First-principles data

Cd2P2O7 (P-1) | HSE | calculated energy band gap 4.75 eV
Al5 Ir1 Y1 (No. 123) | r²SCAN | superconducting T_c for a Coulomb pseudopotential of 0.10 0.00 K | superconducting T_c for a Coulomb pseudopotential of 0.16 0.00 K
Au6 Mg1 Zr2 (No. 12) | r²SCAN | Drude plasma frequency 3.70 eV | root mean square (RMS) electron velocity on the Fermi surface 5.19 ×10⁵ m/s | ρ·λ 20.5 ×10⁻¹⁶ Ω m² | minimum plasma frequency 3.36 eV | plasma frequency along the direction where it is highest 4.31 eV | ρ × λ (best axis) 16.2 ×10⁻¹⁶ Ω m²
Al2 Cu2 S1 Se3 (No. 5), N replacing S (N_S) | r2SCAN with HSE06 band edges (remark: further charges may be stable) | zero-phonon energy for electron capture at a centre of charge 0 1.90 eV | Franck-Condon shift d_FC for capture of an electron by a center of charge 0 0.14 eV | PL peak position for radiative electron capture by the 0 charge state 1.76 eV | FWHM at 300 K of the luminescence from electron capture by a centre of charge 0 0.20 eV
LaAuS2 (Pnnm) | PET-OMat-S (machine-learned potential) | lowest Γ-point phonon frequency excluding acoustic modes (imaginary reported as negative) 35.99 1/cm
Ag1 Al1 O2 S2 Zn2 (No. 42) | r²SCAN | density 4.739 g/cm³ | average nearest-neighbor distance 2.042 Å | length of lattice vector a 7.200 Å | lattice parameter b 7.562 Å | c-axis lattice parameter 9.312 Å | mean interatomic distance between sulfur and its 4 nearest neighbouring atoms 2.340 Å
Cl6 In1 Np1 Tl1 (No. 102) | r2SCAN+U | principal EFG component V_zz at the Tl site -1.90 ×10²¹ V/m² | EFG asymmetry parameter η at the Tl site 0.68 | principal EFG component V_zz at the In site -1.12 ×10²¹ V/m² | EFG asymmetry parameter η at the In site 0.19 | magnitude of C_Q(In) 20.9 MHz | highest-frequency In NQR line 3.47 MHz
Ba2 Bi3 (No. 71) | r2SCAN+rVV10 | formation energy per atom -0.95 eV/atom
luzonite-type In3GaAs4 (P-43m), As vacancy | a hydrogen-like model (on r2SCAN+rVV10's band mass) (remark: a hydrogen-like estimate) | depth of the deepest anion vacancy level from the nearest band edge (DD-RSH-CAM) 0.00 eV | donor ionisation energy E_C − E_D calculated with DD-RSH-CAM 0.00 eV
2D heterostructure PtTeSe/MoSe2 | HSE06 with r2SCAN's spin-orbit shift | calculated band gap E_g of MoSe2 1.79 eV | calculated band gap E_g of PtTeSe 1.13 eV
Ba2MnRhO6 (Fm-3m) | r2SCAN+U | net magnetic moment μ 0.58 μ_B/atom
W/a-Al2O3 | r2SCAN with HSE06 band edges (remark: a learned potential made the glass; doubtful) | p-type barrier height 4.34 eV
Ag2HgGeSe3S (Cm) | HSE | calculated energy band gap 0.83 eV
B30 Cr1 Nb14(10-13) slab (No. 191) | r²SCAN | surface energy γ 2.25 J m-2
Cr1 N1 O5 Ta2 (No. 7) | HSE | maximum magnitude of the atomic-sphere moment μ(Cr) 2.47 μ_B
PuO(CO3) (P63/mmc) | r²SCAN | effective mass of electrons 11.00 mₑ
Sc6Co2As (Immm) | r²SCAN | V/N 19.3 Å^3/atom
trigonal SiO2 (01-11) grown on tetragonal ZnSnAs2 (110) | r2SCAN+rVV10 | minimum distance across the interface d_min 1.79 Å
Nb1 Ni1 Pd6 (No. 69) | r²SCAN | K_0 197 GPa
B1 F4 Li1(112) slab (No. 63) | r2SCAN+rVV10 | surface ionisation energy 10.19 eV
Hg1 Pb3 S2 Se2 (No. 25) | PET-OMAD-S (machine-learned potential) | V/N 25.6 Å^3/atom
Sb1 Sc4 Te3(201) slab (No. 65) | r2SCAN+rVV10 | E_vac − E_F 3.27 eV
Ba1 Ga1 Pd1 Zn2 (No. 123) | r²SCAN | per-atom electron population of the occupied Ba(5p) states 6.0 | barium 5p band centre (filled states only, Fermi level at zero) -14.04 eV | per-atom electron population of the occupied Pd(4d) states 9.4 | palladium 4d band centre (filled states only, Fermi level at zero) -4.01 eV | per-atom electron population of the occupied Zn(3d) states 10 | zinc 3d band centre (filled states only, Fermi level at zero) -7.46 eV
Ag2 Ba2 F7 (No. 12) | r²SCAN | hole eff. mass (9° from [10−1]) 6.4 mₑ | hole effective mass along b 8.1 mₑ | m_h* (23° from c*) 16 mₑ